Calculated properties

r²SCAN+rVV10 gives K₃PS₄ (potassium tetrathiophosphate) (Pnma, no. 62) a pressure derivative of the band gap of 80.8 meV/GPa, a calculated bandgap volume deformation potential αV of -1.80 eV, a calculated rate of change of the minimum vertical gap with the natural logarithm of volume of -1.80 eV and a bulk modulus B of 22.2 GPa.

r2SCAN meta-GGA predicts that PdRhTe3 (Cmc21) has a C44 of 37.8 GPa, a C55 of 40.6 GPa and a C66 of 30.6 GPa.

r2SCAN meta-GGA predicts that Ti₈Fe₃Ag (P4/mmm, no. 123) has a D(E) averaged from about 0.4 eV below to about 0.4 eV above EF of 0.881 states/eV per atom.

r²SCAN+U+rVV10 gives Tl3MnCl5 (I4/mcm) a hull distance of 27 meV/atom, a D_calc of 5.63 g/cm3 and a spin-orbit-corrected formation energy per atom of -1.249 eV per atom.

r²SCAN+rVV10 predicts that CsThAgPo₃ (P2₁/m, no. 11) has a magnetization M of 0.00 μ_B/atom.

r2SCAN meta-GGA predicts that Ca₅Ge₂P (I4/mcm, no. 140) has an electron population outside the atomic regions per formula unit of 0.38.

r2SCAN meta-GGA gives Ca₂Bi₂O₅ (P1̄, no. 2) a dNN(Bi–O) of 2.05 Å and a dNN(Ca–O) of 2.25 Å.

r²SCAN with HSE06 band edges predicts that F on O's site in Ca3WO6 (P21/c) (site 4e at 0.26 0.73 0.43, in the growth that favours it most) (remark: further charges may be stable) has a defect formation energy ΔHD,q (q = +1, EF = EV) of -3.02 eV and a defect formation energy ΔHD,q (q = 0, EF = EV) of 0.85 eV.

r2SCAN meta-GGA predicts that FeCrN2 (I-42d) has a real part of the dielectric constant at a wavelength of 633 nm of 8.5 and an ε2 at 633 nm of 12.

r2SCAN meta-GGA gives Y₂ScN₃ (Immm, no. 71) an energy separation ΔE to the next valence band of 0.00 eV.

HSE06 hybrid DFT predicts that Li₆H₄O (Cmcm, no. 63) has a calculated direct band gap of 4.93 eV and a calculated energy gap including spin-orbit interaction of 4.80 eV.

r²SCAN+U shifted to the HSE06 gap predicts that FeCrO3 (R-3) has an energy at which direct absorption first reaches 1 per micrometre of 2.84 eV, a calculated absorption onset relative to the band gap of 0.09 eV, an energy at which direct absorption first reaches 10 per micrometre of 3.05 eV, a direct contribution to the absorption coefficient at 589 nm of 0.00 per μm and an ideal solar cell efficiency for a 0.5 μm thick absorber with direct absorption only of 6.3 %.

r²SCAN+U with independent particles and r²SCAN+U's gap, at 589 nm predicts that Cs₂NiO₂ (I4/mmm, no. 139) has a double refraction at 589 nm (if that is longer than the direct-gap wavelength) of 0.433 and a refractive index at 589 nm (for photon energies below the direct gap) of 1.98.

r2SCAN meta-GGA gives AgVS₂ (P6₃/mmc, no. 194) an electric field gradient (EFG) Vzz at silver nuclei of -18.4 ×10²¹ V/m², a ηQ(Ag) of 0.00, an electric field gradient (EFG) Vzz at vanadium nuclei of -3.77 ×10²¹ V/m², a ηQ(V) of 0.58, an absolute value of the nuclear quadrupole coupling constant of vanadium of 4.74 MHz and a V NQR frequency ν_NQR (highest line) of 0.979 MHz.

r²SCAN with HSE06 band edges gives a germanium-on-zinc antisite defect in ordered ZnGe₀.₅Si₀.₅N₂ (P2₁, no. 4) (site 2a at 0.41 0.5 0.88, in equilibrium with the phases into which the crystal would decompose) a formation energy with the Fermi level at midgap of 1.27 eV.

r2SCAN meta-GGA predicts that EuY2F8 (Cm) has a dNN(Y–F) of 2.23 Å and a dNN(Eu–F) of 2.55 Å.

r²SCAN+rVV10 with HSE06 band edges predicts that InGaP₂(100) (P4̄m2) [zincblende (110)] covered by SiGe(110) (F4̄3m) (remark: not checked against measurements) has a ΔEv (film relative to the substrate) of 0.59 eV and a ΔEc (film relative to the substrate) of -0.18 eV.

r2SCAN meta-GGA predicts that SrNbO₃ (R3̄c, no. 167) has an imaginary dielectric function ε2 (interband only) at 3 eV of 0.83 and an imaginary dielectric function ε2 (interband only) at 5 eV of 1.2.

r2SCAN meta-GGA gives Pd14PtAl (Amm2) an average volume per atom of 14.9 A^3/atom.

r2SCAN meta-GGA predicts that Zr2PtGe (P21/m) has a Zr 4d PDOS at EF (states/eV/Zr atom) of 0.93, a Pt 5d PDOS at EF (states/eV/Pt atom) of 0.23, a Ge 4s PDOS at EF (states/eV/Ge atom) of 0.016 and a Ge 4p PDOS at EF (states/eV/Ge atom) of 0.24.

r²SCAN with HSE06 band edges predicts that a vacancy on the oxygen sublattice in corundum-type indium sesquioxide (R3̄c, no. 167) (remark: further charges may be stable) has a no. of unpaired e⁻ (charge +2) of 0.00, a no. of unpaired e⁻ (charge +1) of 1 and a no. of unpaired e⁻ (charge 0) of 0.00.

r²SCAN+rVV10 predicts that glassy Ge₁₄Te₈₆ (at.%) (remark: a learned potential made the glass) has a harmonic vibrational heat capacity per unit mass at 100 K of 0.172 kJ/(kg K), a harmonic vibrational heat capacity per unit mass at 150 K of 0.190 kJ/(kg K), a harmonic vibrational heat capacity per unit mass at 200 K of 0.197 kJ/(kg K), a harmonic vibrational heat capacity per unit mass at 250 K of 0.201 kJ/(kg K), a harmonic vibrational heat capacity per unit mass at 300 K of 0.203 kJ/(kg K) and a harmonic vibrational heat capacity per unit mass at 400 K of 0.205 kJ/(kg K).

r²SCAN+U predicts that CaPuCl6 (R-3) has an absolute value of the nuclear quadrupole coupling constant of chlorine of 13.6 MHz and a Cl NQR frequency ν_NQR (highest line) of 6.89 MHz.

r²SCAN+rVV10 with HSE06 band edges gives C on Sb's site in Ba3Sr3Sb2N2 (P63/mmc) (site 2a at 0 0 0) a (+/0) charge transition level above the VBM of 0.43 eV, a (+/0) charge transition level below the CBM of 0.91 eV, a (0/-) charge transition level above the VBM of 0.84 eV and a (0/-) charge transition level below the CBM of 0.51 eV.

r2SCAN meta-GGA predicts that ScCu₅Al₇ (Imm2, no. 44) has a Bader volume averaged over Sc sites of 12.0 Å³, a Bader volume averaged over Cu sites of 18.0 Å³ and a Bader volume averaged over Al sites of 11.8 Å³.

r2SCAN meta-GGA predicts that ordered Sn₀.₂₅Ge₀.₅Si₀.₂₅ (I4̄2d, no. 122) has a conduction-band density-of-states effective mass of 0.75 mₑ, an effective DOS Nc (T = 300 K) of 1.6e+19 cm⁻³, an E_CB2 − E_CB1 of 0.00 eV, a hole effective mass mp* of 0.26 mₑ, a valence-band density-of-states effective mass of 0.61 mₑ and a valence-band effective DOS at 300 K of 1.2e+19 cm⁻³.

WC gives ordered CdS₀.₂₅Se₀.₅Te₀.₂₅ (P4̄m2, no. 115) a CBM effective mass of 0.06 mₑ.

r2SCAN meta-GGA predicts that Cs₂Mg(H₂P₂O₇)₂·2H₂O (P1̄, no. 2) has a hull distance of 0.0 meV/atom, an atomization energy per atom of 4.59 eV per atom and a D_calc of 2.89 g/cm3.

r2SCAN meta-GGA gives ScNi₄Ga₈ (I4/mmm, no. 139) a Bader volume averaged over Sc sites of 11.6 Å³, a Bader volume averaged over Ni sites of 12.9 Å³ and a Bader volume averaged over Ga sites of 14.6 Å³.

r2SCAN meta-GGA predicts that the (010) surface of NiCu5Al6 (Cmmm) (18.5 Å film) has a D(E) averaged from about 0.2 eV below to about 0.2 eV above EF of 0.207 states/eV per atom.

DFT (PBEsol) gives V₃TiC₂Ge₂ (P3m1, no. 156) a lowest Γ-point phonon frequency excluding acoustic modes (imaginary reported as negative) of 111.1 1/cm, a basal-plane ρe-ph at 300 K of 23.35 μΩ-cm, a phonon-limited resistivity along the c axis at 300 K of 54.92 μΩ-cm, a dimensionless electron–phonon coupling λel-ph of 0.390 and an electron mean free path at 300 K of 4.789 nm.

r2SCAN meta-GGA gives Ca₄Mg₃H₁₄ (P6̄2m, no. 189) a maximum polar-mode LO frequency ωLO of 1540 1/cm.